Computed values

Compound; Space group; Theory; Volume of the conventional unit cell [Å³]; Number of atoms in the cell; Volume per atom [Å³]
V2O3F2; P-1, no. 2; r²SCAN+U; 150.1; 14; 10.72